DFT results

1. Hf3NiIr2GaAl2 (Amm2): r²SCAN resistivity × MFP, worst axis 113 ×10⁻¹⁶ Ω m²
2. MgTi2O2(PO4)2 (P2_1/c), at 300 K: r²SCAN median mean free path Λ of thermal energy carriers 28 nm, median group speed of heat-conducting phonon modes 3.7 km s⁻¹, κ-weighted median phonon relaxation time 6.7 ps
3. La2O2(SO4) (I-42m): HSE06 calculated band gap 6.73 eV [experiment: La2O2(SO4) (monoclinic, C2/c): band gap = 5.3 eV]
4. non-crystalline Si0.7Al0.16La0.14OxNy (N/(N+O) = 0.4): a learned potential density 3.381 g/cm3, total atomic number density 77.394 atoms/nm³, average cation coordination number 4.466
5. FrRbS(11-20) surface (P-62m): r2SCAN+rVV10 depth of the valence band maximum below the vacuum level in semilocal DFT 2.21 eV, surface electron affinity (semilocal DFT) 0.16 eV
6. U2H2Br3Cl (P3m1): HSE06 calculated band gap 2.31 eV
7. NdTbCl3 (C2/m): r2SCAN+rVV10 m_h* (∥ b) 1.4 m_e, effective mass of holes in the a direction 1.5 m_e, out-of-plane hole effective mass (⊥ ab) 32 m_e
8. A15 Mo3Sn: LDA V/N 15.8 Å3/atom
9. BeZn3Te3S (Cm): PBEsol one-third of the trace of the high-frequency dielectric tensor 8.155, directionally averaged long-wavelength refractive index 2.856
10. 4H-silicon carbide, N-N pair (N_i–N_i): HSE06 ε(0/2-) − E_v 2.78 eV, E_c − ε(0/2-) 0.36 eV
11. TlAcTa2O7 (P4/mmm): r2SCAN + SOC energy separation of the spin-split valence bands 0.00 meV, valence-band spin-splitting strength α_v 0.00 eV Å, spin splitting Δ_CB 0.00 meV, conduction-band spin-splitting constant α 0.00 eV Å
12. NbTaW (Imma): WC near-Fermi-level density of states (DOS, window half-width ≈ 0.2 eV) 0.426 states/eV per atom
13. YB (Cmcm): r²SCAN energy below which phonons contribute half of the electrical resistivity at 77 K 16 meV
14. C15H12N6OPbS2 (P-1): r2SCAN+rVV10 m_e* (DOS) 4.5 m_e, electron effective density of states (Nc) at 300 K 2.4e+20 cm⁻³, energy difference between the first and second conduction bands 0.12 eV, effective hole mass 12 m_e, density of states effective mass of holes 9.9 m_e, effective valence band density of states (300 K) 7.8e+20 cm⁻³
15. Mg6PtGa (I4/mmm): r²SCAN free-carrier plasma energy without interband screening 6.44 eV, lowest principal unscreened plasma frequency 4.76 eV, lowest plasmon energy 11.97 eV, plasmonic quality factor −ε_1/ε_2 at 633 nm 1.5, solar absorptance of an opaque sample 19 %, visible light transmittance of a 10 nm film 21 %
16. AlRhO3 (P6_3/mmc), hole transport: HSE06 + SOC (remark: The holes are so heavy that they may hop rather than move in bands, which the calculation assumes) thermoelectric power (TEP) at 300 K with doping of 1e+18 per cubic centimetre 841 μV/K, thermoelectric power (TEP) at 300 K with doping of 1e+19 per cubic centimetre 642 μV/K, thermoelectric power (TEP) at 300 K with doping of 1e+20 per cubic centimetre 445 μV/K, thermoelectric power (TEP) at 300 K with doping of 1e+21 per cubic centimetre 251 μV/K
17. TiFe6Ga (P4/mmm): r²SCAN magnetic moment 1.65 μB/atom
18. strontium stannate (SrSnO3) (R-3): r2SCAN+rVV10 magnetic moment 0.00 μB/atom
19. rock-salt terbium phosphide: r2SCAN + SOC (remark: The undoped crystal's own electrons and holes change the coefficient by 10 μV/K or more up to 10²⁰ per cm³ at 300 K, up to 10²¹ at 600 K and up to 10²¹ at 900 K, and the second set's often at heavier doping and lower temperature too. Those values, of which some even have their sign reversed, hang on the overlap, and on giving electrons and holes the same relaxation time. r2SCAN can close a real gap. In the DFT code and without spin-orbit coupling, HSE06 gives these bands no gap) S_undoped(300 K) -4 μV/K, S_undoped(600 K) -8 μV/K, S_undoped(900 K) -12 μV/K
20. cubic BaSnO3 (Pm-3m), on the r2SCAN structure: G0W0@HSE06 calculated band gap 3.42 eV [experiment: band gap = 2.99 eV (cubic perovskite, single crystal, 298 K, indirect, melt-grown, undoped, optical absorption)]
21. Y2Mo2O7 (I4_1/a): r2SCAN+U ⟨V_Bader⟩(Y) 12.3 Å3, ⟨V_Bader⟩(Mo) 10.9 Å3, ⟨V_Bader⟩(O) 12.9 Å3
22. Ti2ON2 (P1): r2SCAN shifted to the HSE06 gap calculated onset energy in excess of the band gap E_g 0.56 eV, threshold energy for direct absorption of 10 per micrometer 3.03 eV, direct absorption coefficient at 589 nm 0.0099 per μm, photovoltaic efficiency limit of a 0.5 μm film from direct optical transitions 10.5 %
23. YIrGe (P-62m): r²SCAN 4p-projected electron count per Ge site in the occupied bands 3.0, Ge 4p-band center vs. E_F (occupied states) -3.13 eV
24. Sc2FeSi2(010) surface (C2/m), 3.9 Å film: r²SCAN workfunction 3.82 eV
25. HPb2PF10 (P-1), Sb dopant on a Pb site, 1 in 4: LDA net spin magnetic moment per cell 0.999 μB
26. NiWO4 (P2/c), (010) surface, ending in 2 O over Ni, from the bulk band edges: HSE06 surface IP 7.58 eV
27. Fr4RbP4 (Cm): r2SCAN+rVV10 shifted to the HSE06 gap refractive index at 589 nm at 3° to the c axis 2.51, refractive index along the b axis at 589 nm 2.64, 589 nm index of refraction with vibration direction approximately normal to (100) 2.77
28. β-bismuth tetratitanate(40-3) surface: r²SCAN surface energy 0.78 J/m2
29. K2Sc2SnS6 (C2/m): r2SCAN + SOC energy separation of the spin-split valence bands 0.00 meV, valence-band spin-splitting strength α_v 0.00 eV Å, spin splitting Δ_CB 0.00 meV, conduction-band spin-splitting constant α 0.00 eV Å
30. RhPSe (Pca2_1): r²SCAN electron effective mass along [001] 0.34 m_e, electron effective mass along [100] 0.44 m_e, conduction-band effective mass along b 0.67 m_e
31. Au(111) bonded to rock salt-structured TaC(110): r2SCAN+rVV10 work of separation W_sep 3.16 J/m2, adhesion energy W_ad (capped at twice the metal's surface energy) 2.45 J/m2, Young contact angle θ_Y 0 deg, equilibrium interface separation d_eq 2.19 Å
32. CaCuAuP (P4/nmm): r²SCAN calculated band gap with SOC 0.00 eV